compound & symmetry & system & functional & midgap formation energy [eV] \\
\hline
β-PbO & Pbcm & Pm on Pb's site, in the growth that favours it most & r2SCAN+rVV10 with HSE06 band edges & 0.86 \\